Simulation summary

Sr$_{2}$Ag$_{3}$Ga$_{5}$ [Ibam]
functional: DFT (r2SCAN)
energy above hull: 27 meV/atom
cohesive energy: 3.01 eV/atom
states at Fermi level: 0.38 per eV per atom
unenhanced Sommerfeld coefficient: 8.9 mJ/(mol K²)
density: 6.53 g/cm³

Sc4NiPt2 [R-3m]
functional: DFT (r2SCAN)
energy above hull: 9 meV/atom
cohesive energy: 5.55 eV/atom
states at Fermi level: 0.56 per eV per atom
unenhanced Sommerfeld coefficient: 9.17 mJ/(mol K²)
density: 7.86 g/cm³
formation energy with spin-orbit coupling: -0.956 eV/atom

Ca2ZrMoO6 [P21/c]
functional: r²SCAN+U
vibrational entropy (50 K): 8 J/(mol K)
vibrational entropy (100 K): 42 J/(mol K)
vibrational entropy (200 K): 126 J/(mol K)
vibrational entropy (298 K): 198 J/(mol K)
vibrational entropy (600 K): 351 J/(mol K)
vibrational entropy (1000 K): 473 J/(mol K)

Sr$_{2}$ZnP [Amm2]
functional: r²SCAN+rVV10
energy above hull: 115 meV/atom
cohesive energy: 3.06 eV/atom
states at Fermi level: 0.32 per eV per atom
unenhanced Sommerfeld coefficient: 3.00 mJ/(mol K²)
density: 4.12 g/cm³

Be$_{2}$GeO$_{4}$ [I$\bar{4}$]
functional: first-order quasi-harmonic phonons in HSE06 (with r²SCAN's k-mesh correction)
mean linear thermal expansion at 300 K by HSE06: 3.8 10⁻⁶/K
mean linear thermal expansion from 300 to 1000 K by HSE06: 6.4 10⁻⁶/K
mean Grüneisen parameter at 300 K by HSE06: 0.62
thermal pressure coefficient at 300 K by HSE06: 1.64 MPa/K
Reuss bulk modulus at 300 K by HSE06: 142.4 GPa
heat capacity at constant pressure at 300 K by HSE06: 102.9 J/(mol K)

RuPt$_{5}$ [Cmmm]
functional: PBEsol+DMFT
electronic heat capacity coefficient γ: 27.288 mJ/(mol K²)

rutile GeO$_{2}$ [P4$_{2}$/mnm], element: Ge
functional: harmonic phonons in HSE06 (as a correction to r²SCAN's)
ratio of the lowest phonon gap's upper edge to its lower (1 if there is no gap) by HSE06: 1.03
zero-point energy by HSE06: 85.4 meV per atom
vibrational entropy at 298 K by HSE06: 39.9 J/(mol K)
harmonic heat capacity at 298 K by HSE06: 50.1 J/(mol K)
mean frequency of Ge's vibrations by HSE06: 291 cm⁻¹
mean force constant of Ge by HSE06: 447 N/m
observed: standard entropy 9.5 cal/(mol K) (tetragonal, 298 K), heat capacity 11.976 cal/(mol K) (tetragonal, 298 K)

Cr$_{2}$SiO$_{5}$ [P$\bar{1}$]
functional: harmonic phonons (r²SCAN, with PBEsol+U's Born charges)
ratio of the lowest phonon gap's upper edge to its lower (1 if there is no gap) by r2SCAN: 1.28
zero-point energy by r2SCAN: 89.3 meV per atom
vibrational entropy at 298 K by r2SCAN: 100.8 J/(mol K)
harmonic heat capacity at 298 K by r2SCAN: 130.4 J/(mol K)

Mg16Cd7SnTe8Se16 [Pm]
functional: r²SCAN, harmonic, at constant volume
harmonic heat capacity at 298 K by r2SCAN: 1128 J/(mol K)

HfNiCu [I4mm]
functional: DFT (r2SCAN)
energy above hull: 45 meV/atom
cohesive energy: 5.30 eV/atom
states at Fermi level: 0.37 per eV per atom
unenhanced Sommerfeld coefficient: 2.61 mJ/(mol K²)
density: 11.59 g/cm³
formation energy with spin-orbit coupling: -0.336 eV/atom

Ti$_{4}$SnBiN$_{2}$ [P$\bar{6}$m2]
functional: DFT (r2SCAN)
energy above hull: 110 meV/atom
cohesive energy: 5.29 eV/atom
states at Fermi level: 0.60 per eV per atom
unenhanced Sommerfeld coefficient: 11.28 mJ/(mol K²)
density: 7.57 g/cm³
formation energy with spin-orbit coupling: -1.045 eV/atom

LaFeIrSi$_{2}$ [I$\bar{4}$m2]
functional: PBEsol+DMFT
electronic heat capacity coefficient γ: 6.985 mJ/(mol K²)

Ti$_{3}$PdPt$_{2}$ZnIn$_{2}$ [Amm2]
functional: DFT (r2SCAN)
energy above hull: 31 meV/atom
cohesive energy: 4.64 eV/atom
states at Fermi level: 0.29 per eV per atom
unenhanced Sommerfeld coefficient: 6.12 mJ/(mol K²)
density: 10.4 g/cm³
formation energy with spin-orbit coupling: -0.664 eV/atom

MnNi$_{3}$S$_{4}$ [P$\bar{4}$3m]
functional: PBEsol+DMFT
electronic heat capacity coefficient γ: 9.504 mJ/(mol K²)

Li$_{2}$Fe$_{3}$PtO$_{8}$ [R$\bar{3}$m]
functional: r²SCAN+U
energy above hull: 32 meV/atom
states at Fermi level: 0.20 per eV per atom
unenhanced Sommerfeld coefficient: 6.6 mJ/(mol K²)
density: 5.59 g/cm³
formation energy with spin-orbit coupling: -1.570 eV/atom

RuCo$_{7}$ [Pmmm]
functional: PBEsol+DMFT
electronic heat capacity coefficient γ: 99.92 mJ/(mol K²)

MgZr$_{2}$ [Cmcm]
functional: DFT (r2SCAN)
energy above hull: 41 meV/atom
cohesive energy: 4.34 eV/atom
states at Fermi level: 0.69 per eV per atom
unenhanced Sommerfeld coefficient: 4.89 mJ/(mol K²)
density: 4.96 g/cm³

K$_{3}$PoS$_{2}$ [P$\bar{6}$2m]
functional: r²SCAN+rVV10
energy above hull: 58 meV/atom
cohesive energy: 2.88 eV/atom
states at Fermi level: 0.24 per eV per atom
unenhanced Sommerfeld coefficient: 3.36 mJ/(mol K²)
density: 3.04 g/cm³
formation energy with spin-orbit coupling: -0.960 eV/atom

HfNi$_{9}$Ga$_{2}$ [P4/mmm]
functional: DFT (r2SCAN)
energy above hull: 4 meV/atom
cohesive energy: 4.84 eV/atom
states at Fermi level: 0.60 per eV per atom
unenhanced Sommerfeld coefficient: 16.9 mJ/(mol K²)
density: 10.12 g/cm³
formation energy with spin-orbit coupling: -0.349 eV/atom

Ru5Ni2Si4 [P3m1]
functional: PBEsol+DMFT
electronic heat capacity coefficient γ: 29.66 mJ/(mol K²)

Au$_{3}$InGe [P2$_{1}$/m]
functional: DFT (r2SCAN)
energy above hull: 97 meV/atom
cohesive energy: 3.33 eV/atom
states at Fermi level: 0.35 per eV per atom
unenhanced Sommerfeld coefficient: 4.15 mJ/(mol K²)
density: 12.71 g/cm³
formation energy with spin-orbit coupling: -0.023 eV/atom

NiCu$_{3}$Al$_{2}$ [C2/m]
functional: PBEsol+DMFT
electronic heat capacity coefficient γ: 10.008 mJ/(mol K²)

NaCa2IO6 [P21/c]
functional: DFT (r2SCAN)
vibrational entropy (50 K): 11 J/(mol K)
vibrational entropy (100 K): 46 J/(mol K)
vibrational entropy (200 K): 125 J/(mol K)
vibrational entropy (298 K): 194 J/(mol K)
vibrational entropy (600 K): 344 J/(mol K)
vibrational entropy (1000 K): 465 J/(mol K)

Hf$_{2}$NiAl$_{3}$ [R$\bar{3}$m]
functional: DFT (r2SCAN)
energy above hull: 11 meV/atom
cohesive energy: 5.28 eV/atom
states at Fermi level: 0.32 per eV per atom
unenhanced Sommerfeld coefficient: 4.44 mJ/(mol K²)
density: 8.53 g/cm³
formation energy with spin-orbit coupling: -0.589 eV/atom